formula & symmetry & functional & remark & result \\
\hline
HfO7V2 & Pa-3 & hybrid DFT (HSE06) & - & conventional cell volume (Z = 4) 696.8 Å³ \\
W2SnP & P4mm & hybrid DFT (HSE06) & - & conventional cell volume (4 atoms) 65.44 Å³ \\
Fe2F5 & P-1 & r²SCAN+U & - & conventional cell volume (14 atoms) 184.5 Å³ \\
BaIrZr & P4/nmm & r²SCAN+SOC & - & conventional cell volume (Z = 2) 169.4 Å³ \\
SnSi3 & P-4m2 & SG4 & - & conventional cell volume 92.04 Å³; number of formula units Z 1 \\
CoMoSi & F-43m & DFT-PBEsol & - & conventional cell volume 165.5 Å³; number of formula units Z 4 \\
MgO4Sc2 & R3m & hybrid DFT (HSE06) & - & conventional cell volume (hexagonal axes) 255.9 Å³; number of formula units Z 3; volume per atom 12.18 Å³ \\
InPt4Y & F-43m & r²SCAN+rVV10 & - & conventional cell volume (24 atoms) 432.0 Å³ \\
Hg4O4Si & P42/mmc & r²SCAN+rVV10 & - & conventional cell volume (Z = 2) 344.0 Å³ \\
Co2NbNi & P4/mmm & DFT-PBEsol & - & conventional cell volume (4 atoms) 46.55 Å³ \\
O6UY2 & P-3m1 & DFT (r2SCAN) & - & conventional cell volume 115.0 Å³; number of atoms in the cell 9 \\
NbNiP2 & P63/mmc & DFT (r2SCAN) & - & conventional cell volume 112.2 Å³; number of atoms in the cell 8 \\
Cs5O9Pb6 & C2/m & DFT (r2SCAN) & - & conventional cell volume 1153 Å³; number of atoms in the cell 40 \\
stishovite (SiO2) & P42/mnm & PET-OMat-S (machine-learned potential) & - & conventional cell volume (Z = 2) 48.30 Å³; volume per atom 8.049 Å³ \\
AgAu2LiNa2Se3 & C2/m & r²SCANh & - & conventional cell volume 906.5 Å³; number of formula units Z 4 \\
Na2AgPd3Al4 & P-4m2 & PET-OMAD-S (machine-learned potential) & doubtful: it relaxed to a cell whose proportions differ from the given one's by over 8% & conventional cell volume (10 atoms) 183.8 Å³ \\
YRh4Si4 & I4/mmm & DFT (r2SCAN) & - & conventional cell volume 263.7 Å³; number of atoms in the cell 18 \\
F19Mn12O5 & P1 & r²SCAN+U & - & conventional cell volume 434.2 Å³; number of formula units Z 1 \\
proustite (Ag3AsS3) & - & PET-OMat-S (machine-learned potential) & doubtful: it relaxed to a cell whose proportions differ from the given one's by over 8% & conventional cell volume (hexagonal axes) 956.8 Å³; number of atoms in the cell 42; volume per atom 22.78 Å³ \\
C4HfMoTi2 & C2/m & PET-OMat-S (machine-learned potential) & - & conventional cell volume 172.0 Å³; number of formula units Z 2 \\
F2H4N2Sn & C2/m & DFT (LDA) & - & conventional cell volume 156.8 Å³; number of atoms in the cell 18 \\
(NS2Cl2)2(S2O3) & P1 & r²SCAN+D3 & - & conventional cell volume 310.7 Å³; number of formula units Z 1; volume per atom 20.71 Å³ \\
LiMnMo2O8 & C2/c & PBE+U & - & conventional cell volume 541.9 Å³; number of formula units Z 4 \\
Ag3ScZn8 & P3m1 & DFT (LDA) & - & conventional cell volume 173.4 Å³; number of formula units Z 1 \\